We ran HSE06+SOC on the In₀.₁₈₇₅Al₀.₁₂₅Ga₀.₆₈₇₅As/In₀.₁₂₅Al₀.₈₇₅As₀.₈₁₂₅P₀.₁₈₇₅ heterojunction on a (001) GaAs substrate and found that its electron barrier from the first layer into the second is 0.179 eV, its hole barrier from the first layer into the second is 0.518 eV, its theoretical first layer's gap is 1.23 eV and its theoretical second layer's gap is 1.93 eV.
We ran a dielectric-dependent hybrid+SOC on the PbHfO₃/LaInO₃ heterojunction on a (001) YSc₀.₂₅Lu₀.₇₅O₃ substrate (remark: this method failed a lab check: barrier for electrons) and found that its electron barrier from the first layer into the second is 0.872 eV.